When Ba4TeSeS2 (P2/m) is calculated with r²SCAN+rVV10, the rms atomic displacement of barium per Cartesian direction at 0 K is 0.040 angstrom, the rms atomic displacement of tellurium per Cartesian direction at 0 K is 0.040 angstrom, the rms atomic displacement of selenium per Cartesian direction at 0 K is 0.047 angstrom and the rms atomic displacement of sulfur per Cartesian direction at 0 K is 0.058 angstrom.

When InGeTe (R-3m) (orbitals: Ge In Te) is calculated with r²SCAN+rVV10, the E_exf is 16.0 meV Å⁻², the Ge s contribution to the monolayer valence band maximum is 0.00 %, the Ge p contribution to the monolayer valence band maximum is 27 %, the In s contribution to the monolayer valence band maximum is 8 %, the In p contribution to the monolayer valence band maximum is 12 % and the Te s contribution to the monolayer valence band maximum is 0.00 %.

When TiGaSi (Cmcm) is calculated with PBEsol, the N(E) within ~0.2 eV of EF is 0.514 states/eV per atom.

We ran r²SCAN with spin–orbit coupling on HfCoCuAl (F-43m) and found that its μ_orb of Co (spins ∥ [1 −1 1]) is 0.061 Bohr magnetons, its μ_orb of Cu (spins ∥ [1 −1 1]) is 0.003 Bohr magnetons, its μ_orb of Co (spins ∥ [110]) is 0.069 Bohr magnetons and its μ_orb of Cu (spins ∥ [110]) is 0.002 Bohr magnetons.

When Ti4GaSnN2 (P-6m2) is calculated with MACE-MPA-0 (machine-learned potential), the lowest zone-centre optic mode frequency (negative when imaginary) is 77.17 cm^-1.

When Ag (100) [Fm-3m] deposited on HfB2 (10-11) [P6/mmm] is calculated with r²SCAN+rVV10, the interfacial work of separation is 2.42 J m-2, the d_min (film–substrate) is 2.25 angstrom and the interfacial contact potential is -0.0333 eV.

We ran optB88-vdW on a neutral Ti vacancy (site 1 of 2) in ZnPbTi4N2 (P-6m2) (32-atom cell, from the pure elements) (remark: doubtful: it includes the strain energy of another functional's geometry) and found that its energy of formation is 3.1 eV.

When Ca2CuSn6 (Amm2) is calculated with r2SCAN, the reflectivity for light of wavelength 450 nm is 61 %, the reflectivity for light of wavelength 550 nm is 64 %, the reflectivity for light of wavelength 633 nm is 67 % and the reflectivity for light of wavelength 650 nm is 67 %.

We ran r²SCAN+rVV10 on AgAl5Se8 (P-42m) and found that its calculated minimum direct band gap is 2.09 eV.

When the point defect Yb(Lu) in zircon-type lutetium orthovanadate (I41/amd) (1 in 6) is calculated with PBEsol (remark: doubtful: the cell isn't fully relaxed), the substitution energy E_sub is 1.6 eV.

We ran r2SCAN on Ti3Ni4P4 (Pm) and found that its volume is 13 Å³/atom.

We ran r²SCAN with spin–orbit coupling on electrons in BaLa2O4 (Cmcm) and found that its 600 K Seebeck coefficient when doped to 1e+18 carriers per cubic centimeter is -552 uV/K, its 600 K Seebeck coefficient when doped to 1e+19 carriers per cubic centimeter is -355 uV/K, its 600 K Seebeck coefficient when doped to 1e+20 carriers per cubic centimeter is -170 uV/K and its 600 K Seebeck coefficient when doped to 1e+21 carriers per cubic centimeter is -50 uV/K.

When Pr2Sn2O5S2 (I4/mmm) is calculated with HSE06, the net magnetic moment μ is 0.4 Bohr magnetons per atom.

We ran HSE06 on Cd2OS (I-42d) and found that its volume is 20 Å³/atom.

We ran r2SCAN on Sc4CuGa3 (R-3m) and found that its interband contribution to ε2 at 0.5 eV is 15, its interband contribution to ε2 at 0.75 eV is 9.5, its interband contribution to ε2 at 1 eV is 14, its interband contribution to ε2 at 1.25 eV is 23, its interband contribution to ε2 at 1.5 eV is 28 and its interband contribution to ε2 at 2 eV is 23.

When Y4FeZn (C2/c) is calculated with r2SCAN, the largest spin magnetic moment in an atom-centered sphere is 2.34 Bohr magnetons.